Calculated properties

LaBa2N2 in P-3m1
functional: vdW-DF-cx
calculated band gap: 0.00 eV

B1 barium telluride, -2% (110) biaxial strain
functional: HSE06@PBE
calculated band gap: 2.05 eV

Ge2SiC in P-4m2, +3% biaxial strain in the (001) plane, other dimensions held
functional: GFN1-xTB (tight binding)
calculated band gap: 0.00 eV

Nb3LiK4O10 in P63mc
functional: r²SCAN
calculated band gap: 3.51 eV

InBN2 in P-4m2
functional: mBJ
calculated band gap: 1.66 eV

zinc-blende aluminum phosphide in F-43m, -2% (001) biaxial strain
functional: B3LYP
calculated band gap: 2.91 eV
expt.: unstrained AlP (F-43m): band gap = 2.52 eV

SrSe in Fm-3m, on the lattice of BaSe
functional: PBE
calculated band gap: 2.19 eV
expt.: unstrained SrSe (NaCl type, Fm-3m): band gap = 3.81 eV (single crystal, 2 K, indirect, X conduction band to Γ valence band)

AgCaSb in Pnma
functional: r²SCAN
calculated band gap: 0.16 eV